Computed values

## VCu₃SeS₃ in Pmn2₁, orthorhombic
r2SCAN+rVV10 results
magnetic moment: 0.00 μB per formula unit

## KLaS₂ (potassium lanthanum sulfide) in R3̄m, rhombohedral
r2SCAN+rVV10 results
magnetic moment: 0.00 μB per formula unit

## Zr₄C₃ in C2/m, monoclinic
r2SCAN meta-GGA results
total spin moment per formula unit: 0.00 μB

## In₉Ir₂Ba in P6/mmm, hexagonal
r2SCAN meta-GGA results
magnetic moment: 0.00 μB per formula unit

## InCu₂Pd₅ in P4/mmm, tetragonal
r2SCAN meta-GGA results
total spin moment per formula unit: 0.00 μB

## PuCaO₄ in R3̄m, rhombohedral
DFT (PBEsol) results
remark: the magnetic order is undecided
total spin moment: 2.00 μB/formula unit

## V₂O₃F in C2, monoclinic
r2SCAN+U results
total spin moment: 3.0 μB/formula unit

## Ni₄SiGeO₈ in F4̄3m, cubic
HSE06 hybrid DFT results
remark: doubtful; another spin order may be lower
net magnetic moment: 8.00 μB/formula unit

## Ni(NO3)2·6H2O in P-1
r2SCAN+U+rVV10 results
net moment: 0.00 μB/formula unit

## Hg3MnO2F6 in P-3m1
r2SCAN+U+rVV10 results
magnetic moment: 0.00 μB/formula unit

## Cd2Cr4SeS7 in R3m
r2SCAN meta-GGA results
total magnetic moment: 12.00 μB per formula unit

## Ni₂CaSi₂ in I4/mmm, tetragonal
r2SCAN+rVV10 results
total spin moment: 0.00 μB/formula unit

## NbCr₃Cu₂S₈ in R3̄m, rhombohedral
DFT-LDA results
remark: another spin order may be lower
magnetic moment: 8.23 μB per formula unit

## Heusler Co₂FeGe
SOGGA results
total magnetic moment: 5.40 μB/formula unit

## CaSc₂O₄ (calcium scandate) in Pmmn, orthorhombic
r2SCAN meta-GGA results
total spin moment: 0.00 μB/formula unit

## LuNiSi in Pnma
r2SCAN meta-GGA results
net moment: 0.00 μB/formula unit